{"compound": "Co₅NiIr₆", "space_group": "Immm", "method": "r2SCAN meta-GGA", "calculated band gap with spin-orbit coupling [eV]": 0.00}